First-principles data

| Compound | Space group | System | Theory | Remark | Result |
|---|---|---|---|---|---|
| Ba2InNi4Sn | #164 | - | r2SCAN meta-GGA | - | mean imaginary part of the interband dielectric function from 800 to 2500 nm 14 |
| LaYSb2 | R-3m | - | r²SCAN+rVV10 | - | reflectivity at 450 nm 38 %; reflectivity at 550 nm 38 %; reflectivity at 633 nm 37 %; reflectivity at 650 nm 37 % |
| FMoTe3Ti | #156 | - | r²SCAN+rVV10 | - | Ti-projected spin moment magnitude from a calculation with spin-orbit coupling 0.75 μ_B; net spin moment μS from a spin-orbit calculation 1.00 μB per formula unit |
| orthorhombic nickel germanide (101)/orthorhombic barium chloride (001) stack | - | - | r²SCAN+rVV10 | - | minimum distance across the interface d_min 2.30 Å; interfacial dipole energy 1.46 eV |
| MnPRb | #129 | T = 600 K | r²SCAN+rVV10 | - | lattice component of thermal conductivity (κl) 2.7 W/mK; kL (no isotope scattering) 2.7 W/mK; κph with boundary scattering for 100 nm grains 2.0 W/mK; thermal diffusivity due to phonons 1.6 mm²/s; ρc_v 1.70 MJ/(m³ K); heat-capacity-weighted anharmonic phonon linewidth as a percentage of frequency 2.3 |
| tetragonal molybdenum disilicide (001)/cubic rubidium fluoride (100) stack | - | - | r²SCAN+rVV10 | - | minimum distance across the interface d_min 1.67 Å; interfacial dipole energy 2.33 eV |
| HfSiO4 | I41/amd | vacancy of O next to interstitial H | r2SCAN meta-GGA | - | transition level ε(-/2-) measured from the VBM 5.14 eV; transition level ε(2-/3-) measured from the VBM 5.64 eV |
| MnNiPd2 | #123 | - | r2SCAN meta-GGA | - | dNN(Mn–Pd) 2.67 Å; dNN(Ni–Pd) 2.67 Å |
| CoPSe | #14 | - | r²SCAN + spin-orbit coupling | The undoped crystal's own electrons and holes change the coefficient by 10 μV/K or more up to 10¹⁹ per cm³ at 600 K and up to 10²⁰ at 900 K, and the second set's often at heavier doping and lower temperature too. Those values hang on the gap, and on giving electrons and holes the same relaxation time. r2SCAN usually makes a gap too narrow. HSE06 gives these bands a gap of 0.92 eV | intrinsic Seebeck coefficient at room temperature 269 μV K⁻¹; intrinsic Seebeck coefficient at 600 K 140 μV K⁻¹; intrinsic Seebeck coefficient at 900 K 94 μV K⁻¹ |
| As2MgO6 | #162 | - | r2SCAN meta-GGA | - | linear pressure coefficient of Eg 44.9 meV/GPa; theoretical V(dE_g/dV) -6.28 eV; theoretical hydrostatic deformation potential of the lowest direct gap (dE/d ln V) -5.37 eV; inverse volume compressibility 140 GPa |
| Fe4Sb12Sc | #204 | - | r2SCAN meta-GGA | - | electric field gradient Vzz at Sc 0.00 ×10²¹ V/m²; electric field gradient Vzz at Fe 6.15 ×10²¹ V/m²; EFG asymmetry parameter η at the Fe site 0.00; electric field gradient Vzz at Sb -18.4 ×10²¹ V/m²; EFG asymmetry parameter η at the Sb site 0.51; magnitude of the Sb quadrupole coupling constant 241 MHz |
| tetragonal O3PbTi | - | uniaxially strained by +2% along [100] | DFT (PBEsol) | - | theoretical smallest valence-to-conduction band gap at the same k-point 2.099 eV |
| CsI8PuRb2 | #10 | - | r²SCAN+rVV10 | - | Pu-projected spin moment magnitude from a calculation with spin-orbit coupling 4.24 μ_B |
| K2CePaSe4 | P2/m | - | r²SCAN+rVV10 | - | μ_0M_s 0.14 T; spin polarization at EF 96 % |
| GdKTe4 | #125 | T = 600 K | r²SCAN+rVV10 | - | wavenumber below which modes carry 50% of the heat in a polycrystal with 100 nm grains 39 cm-1; wavenumber below which modes carry 90% of the heat in a polycrystal with 100 nm grains 86 cm-1 |
| AgBr6CeK2 | #14 | - | r²SCAN+U | - | on-site magnetic moment m_Ce 1.01 μ_B |
| MnNbP2 | #62 | - | r2SCAN meta-GGA | - | ΔEf -0.79 eV per atom |
| amorphous In26.4Zn8.7Ga3.7Sn2.5O58.8 | - | - | r²SCAN+rVV10 | a learned potential made the glass | electronic dielectric constant 4.39; static permittivity εs 15.8 |
| Ag2I8Sr3 | #12 | - | r²SCAN+rVV10 | - | electric field gradient Vzz at Ag 12.4 ×10²¹ V/m²; EFG asymmetry parameter η at the Ag site 0.03 |
| In5IrYb | #123 | (112) face, terminated by 2 In over YbIrIn | r2SCAN meta-GGA | - | outward displacement of the outermost In atoms relative to the slab centre 0.21 Å |
| GdO2Sc | #166 | - | DFT (PBEsol) | - | second-order elastic constant C44 47.66 GPa; highest spin magnetic moment among all atomic sites 6.848 μ_B; ν_VRH 0.308; polycrystalline longitudinal elastic wave velocity vl 5.728 km s⁻¹; vt (polycrystal) 3.014 km s⁻¹; Debye temperature (elastic) 390.5 K |
| BCuMgRh2 | #123 | - | DFT (PBEsol) | - | electrical resistivity at 300 K 21.1 μΩ cm |
| AlMoNbTi | #99 | +3.6% shear deformation between [001] and [110] | HSE06 hybrid DFT | - | theoretical energy gap 0.00 eV |
| MgBeSe2 | I-42d | electrons | HSE06 + spin-orbit coupling | - | maximum power factor divided by relaxation time at room temperature with a Seebeck coefficient magnitude of at least 100 μV/K 2.6 ×10¹⁰ W/(m K² s); maximum power factor divided by relaxation time at 600 K with a Seebeck coefficient magnitude of at least 100 μV/K 8.1 ×10¹⁰ W/(m K² s); maximum power factor divided by relaxation time at 900 K with a Seebeck coefficient magnitude of at least 100 μV/K 42 ×10¹⁰ W/(m K² s) |